Calculated properties

formula & space group & method & result \\
\hline
Rb$_2$SnBi & Pbcm, #57 & r²SCAN+rVV10 & energy above hull (E$_{hull}$) 0.0 meV atom⁻¹; energy of cohesion 2.38 eV atom⁻¹; total DOS at the Fermi energy 0.20 per eV per atom; band value of the electronic specific heat coefficient 1.84 mJ/(mol K²); mass density 5.20 g/cm^3; formation energy with SOC -0.455 eV atom⁻¹ \\
Mn$_4$Co$_8$Al$_3$Ge & R$\bar{3}$m, #166 & r2SCAN meta-GGA & energy above hull (E$_{hull}$) 3 meV atom⁻¹; energy of cohesion 4.43 eV atom⁻¹; total DOS at the Fermi energy 0.42 per eV per atom; band value of the electronic specific heat coefficient 15.8 mJ/(mol K²); mass density 7.71 g/cm^3 \\
Ba$_7$AuSb$_2$O$_2$ & I4/mmm, #139 & r²SCAN+rVV10 & energy above hull (E$_{hull}$) 49 meV atom⁻¹; energy of cohesion 4.17 eV atom⁻¹; total DOS at the Fermi energy 0.10 per eV per atom; band value of the electronic specific heat coefficient 2.9 mJ/(mol K²); mass density 5.91 g/cm^3; formation energy with SOC -1.615 eV atom⁻¹ \\
SrV$_4$S$_7$ & P2$_1$/c, #14 & r2SCAN meta-GGA & energy above hull (E$_{hull}$) 37 meV atom⁻¹; energy of cohesion 4.83 eV atom⁻¹; total DOS at the Fermi energy 0.26 per eV per atom; band value of the electronic specific heat coefficient 7.3 mJ/(mol K²); mass density 3.76 g/cm^3 \\
Hf$_6$CN$_2$ & P$\bar{3}$1m, #162 & r2SCAN meta-GGA & energy above hull (E$_{hull}$) 19 meV atom⁻¹; energy of cohesion 7.31 eV atom⁻¹; total DOS at the Fermi energy 0.81 per eV per atom; band value of the electronic specific heat coefficient 17.28 mJ/(mol K²); mass density 12.98 g/cm^3; formation energy with SOC -1.160 eV atom⁻¹ \\
NiRh$_2$Cu & P4mm, #99 & r2SCAN meta-GGA & energy above hull (E$_{hull}$) 60 meV atom⁻¹; energy of cohesion 4.80 eV atom⁻¹; total DOS at the Fermi energy 1.05 per eV per atom; band value of the electronic specific heat coefficient 9.88 mJ/(mol K²); mass density 10.91 g/cm^3 \\
Ca$_8$Au$_2$Zn & Cm, #8 & r2SCAN meta-GGA & energy above hull (E$_{hull}$) 68 meV atom⁻¹; energy of cohesion 2.61 eV atom⁻¹; total DOS at the Fermi energy 0.68 per eV per atom; band value of the electronic specific heat coefficient 17.7 mJ/(mol K²); mass density 3.62 g/cm^3; formation energy with SOC -0.353 eV atom⁻¹ \\
RaEuTa$_2$O$_7$ & Immm, #71 & r2SCAN meta-GGA & energy above hull (E$_{hull}$) 0.0 meV atom⁻¹; energy of cohesion 6.88 eV atom⁻¹; total DOS at the Fermi energy 0.27 per eV per atom; band value of the electronic specific heat coefficient 7.2 mJ/(mol K²); mass density 8.71 g/cm^3; formation energy with SOC -3.292 eV atom⁻¹ \\
Cs3Rb2US6 & C2/m & r²SCAN+rVV10 & energy above hull (E$_{hull}$) 68 meV atom⁻¹; energy of cohesion 3.76 eV atom⁻¹; total DOS at the Fermi energy 0.81 per eV per atom; band value of the electronic specific heat coefficient 22.9 mJ/(mol K²); mass density 4.02 g/cm^3; formation energy with SOC -1.403 eV atom⁻¹ \\
Pd2AuBi & P4/mmm & r2SCAN meta-GGA & energy above hull (E$_{hull}$) 105 meV atom⁻¹; energy of cohesion 3.59 eV atom⁻¹; total DOS at the Fermi energy 0.62 per eV per atom; band value of the electronic specific heat coefficient 5.84 mJ/(mol K²); mass density 13.99 g/cm^3; formation energy with SOC -0.062 eV atom⁻¹ \\
Mn2NiPd6 & Fmmm & r2SCAN meta-GGA & energy above hull (E$_{hull}$) 34 meV atom⁻¹; energy of cohesion 4.26 eV atom⁻¹; total DOS at the Fermi energy 0.68 per eV per atom; band value of the electronic specific heat coefficient 14.49 mJ/(mol K²); mass density 10.36 g/cm^3 \\
La$_3$Rh$_3$Ga & Cmcm, #63 & r2SCAN meta-GGA & energy above hull (E$_{hull}$) 39 meV atom⁻¹; energy of cohesion 5.23 eV atom⁻¹; total DOS at the Fermi energy 0.47 per eV per atom; band value of the electronic specific heat coefficient 7.77 mJ/(mol K²); mass density 8.32 g/cm^3 \\
Ru3Ga2Al & Cmmm & r2SCAN meta-GGA & energy above hull (E$_{hull}$) 0.0 meV atom⁻¹; energy of cohesion 5.15 eV atom⁻¹; total DOS at the Fermi energy 0.84 per eV per atom; band value of the electronic specific heat coefficient 11.88 mJ/(mol K²); mass density 9.70 g/cm^3 \\
Ta$_5$Fe$_4$Ru & P4/mmm, #123 & r2SCAN meta-GGA & energy above hull (E$_{hull}$) 41 meV atom⁻¹; energy of cohesion 6.61 eV atom⁻¹; total DOS at the Fermi energy 0.57 per eV per atom; band value of the electronic specific heat coefficient 13.5 mJ/(mol K²); mass density 13.91 g/cm^3; formation energy with SOC -0.146 eV atom⁻¹ \\
Y$_3$MnNi$_8$ & R3m, #160 & r2SCAN meta-GGA & energy above hull (E$_{hull}$) 14 meV atom⁻¹; energy of cohesion 4.74 eV atom⁻¹; total DOS at the Fermi energy 0.57 per eV per atom; band value of the electronic specific heat coefficient 16.2 mJ/(mol K²); mass density 7.63 g/cm^3 \\
Ba$_3$Cu$_2$Sn$_7$ & Cmmm, #65 & r2SCAN meta-GGA & energy above hull (E$_{hull}$) 89 meV atom⁻¹; energy of cohesion 3.49 eV atom⁻¹; total DOS at the Fermi energy 0.40 per eV per atom; band value of the electronic specific heat coefficient 11.4 mJ/(mol K²); mass density 6.66 g/cm^3; formation energy with SOC -0.436 eV atom⁻¹ \\
Mo$_2$Ni$_3$Ge & P6$_3$/mmc, #194 & r2SCAN meta-GGA & energy above hull (E$_{hull}$) 0.0 meV atom⁻¹; energy of cohesion 5.03 eV atom⁻¹; total DOS at the Fermi energy 0.69 per eV per atom; band value of the electronic specific heat coefficient 9.72 mJ/(mol K²); mass density 9.81 g/cm^3 \\
Sr$_3$Mg$_4$Ag$_4$ & Immm, #71 & r2SCAN meta-GGA & energy above hull (E$_{hull}$) 13 meV atom⁻¹; energy of cohesion 2.38 eV atom⁻¹; total DOS at the Fermi energy 0.50 per eV per atom; band value of the electronic specific heat coefficient 13.1 mJ/(mol K²); mass density 4.52 g/cm^3 \\
YbRu & Pm$\bar{3}$m, #221 & r2SCAN meta-GGA & energy above hull (E$_{hull}$) 140 meV atom⁻¹; energy of cohesion 4.20 eV atom⁻¹; total DOS at the Fermi energy 1.53 per eV per atom; band value of the electronic specific heat coefficient 7.22 mJ/(mol K²); mass density 12.32 g/cm^3; formation energy with SOC -0.104 eV atom⁻¹ \\
Zr$_2$NbGe & P4/mmm, #123 & r2SCAN meta-GGA & energy above hull (E$_{hull}$) 199 meV atom⁻¹; energy of cohesion 5.83 eV atom⁻¹; total DOS at the Fermi energy 0.83 per eV per atom; band value of the electronic specific heat coefficient 7.84 mJ/(mol K²); mass density 7.46 g/cm^3 \\
Ba$_2$AuInTe$_5$ & Cmc2$_1$, #36 & r²SCAN+rVV10 & energy above hull (E$_{hull}$) 108 meV atom⁻¹; energy of cohesion 3.60 eV atom⁻¹; total DOS at the Fermi energy 0.19 per eV per atom; band value of the electronic specific heat coefficient 3.96 mJ/(mol K²); mass density 6.37 g/cm^3; formation energy with SOC -0.983 eV atom⁻¹ \\
Hg4Se3S & Pmn21 & r²SCAN+rVV10 & energy above hull (E$_{hull}$) 34 meV atom⁻¹; energy of cohesion 1.99 eV atom⁻¹; total DOS at the Fermi energy 0.005 per eV per atom; band value of the electronic specific heat coefficient 0.096 mJ/(mol K²); mass density 7.91 g/cm^3; formation energy with SOC -0.229 eV atom⁻¹ \\
Fe$_2$IrSi & P4mm, #99 & r2SCAN meta-GGA & energy above hull (E$_{hull}$) 78 meV atom⁻¹; energy of cohesion 5.60 eV atom⁻¹; total DOS at the Fermi energy 0.30 per eV per atom; band value of the electronic specific heat coefficient 2.84 mJ/(mol K²); mass density 11.41 g/cm^3; formation energy with SOC -0.311 eV atom⁻¹ \\
Sr3Si5 & Fdd2 & r2SCAN meta-GGA & energy above hull (E$_{hull}$) 29 meV atom⁻¹; energy of cohesion 4.02 eV atom⁻¹; total DOS at the Fermi energy 0.18 per eV per atom; band value of the electronic specific heat coefficient 3.44 mJ/(mol K²); mass density 3.27 g/cm^3 \\